formula & symmetry & method & number of electrons in occupied 5d states per Gd atom & DOS-weighted average of E − E_VBM over occupied Gd 5d states [eV] & number of electrons in occupied 4f states per Gd atom & DOS-weighted average of E − E_VBM over occupied Gd 4f states [eV] & number of electrons in occupied 3d states per Ti atom & DOS-weighted average of E − E_VBM over occupied Ti 3d states [eV] \\
\hline
Gd₂MgTiO₆ & P2₁/c, #14 & r²SCAN & 1.2 & -2.45 & 7.1 & -2.17 & 1.9 & -2.87 \\